1. PtTaTe5 (space group No. 63): r2SCAN + SOC (remark: The undoped crystal's own electrons and holes change the coefficient by 10 μV/K or more up to 10²¹ per cm³ at 300 K, up to 10²¹ at 600 K and up to 10²¹ at 900 K, and the second set's often at heavier doping and lower temperature too. Those values, of which some even have their sign reversed, hang on the overlap, and on giving electrons and holes the same relaxation time. r2SCAN can close a real gap) S (undoped, τ ∝ 1/DOS, 300 K) 5 uV/K, S (undoped, τ ∝ 1/DOS, 600 K) 2 uV/K, S (undoped, τ ∝ 1/DOS, 900 K) 0 uV/K
2. CdGa4P4S (space group R3m): r2SCAN + SOC S (undoped, τ ∝ 1/DOS, 900 K) -153 uV/K